| formula | symmetry | theory | result |
|---|---|---|---|
| monoclinic Cr₂Sr₂BaO₈ | No. 5 | r2SCAN+U | hole band mass in a direction inclined at 5° to [100] 3.6 mₑ; hole effective mass along b 6.9 mₑ; hole effective mass at 5° from the c* axis 15 mₑ |
| orthorhombic NiZnGeO₄ | No. 63 | r2SCAN+U | a-axis hole effective mass 1.4 mₑ; hole effective mass along b 3.3 mₑ; c-axis hole effective mass 3.7 mₑ |
| double perovskite barium gadolinium niobate | No. 87 | r²SCAN | ab-plane hole mass 1.9 mₑ; c-axis hole effective mass 1.2 mₑ |
| orthorhombic Al₂Sr₅Sb₆ | No. 62 | r2SCAN+rVV10 | c-axis hole effective mass 0.43 mₑ; a-axis hole effective mass 0.44 mₑ; hole effective mass along b 0.74 mₑ |
| triclinic ScN₂H₆Cl₃ | No. 2 | r2SCAN+rVV10 | hole mass 4° off [11̄1] 4.2 mₑ; hole mass 15° off [011] 19 mₑ |
| orthorhombic Hg₃Nb₂SO₄F₁₀ | No. 43 | r2SCAN+rVV10 | hole effective mass along b 1.5 mₑ; a-axis hole effective mass 2.0 mₑ; c-axis hole effective mass 8.5 mₑ |
| C16H17ClO4 | P-1 | r2SCAN+rVV10 | hole mass 14° off [011̄] 9.8 mₑ; hole mass 16° off [011] 19 mₑ |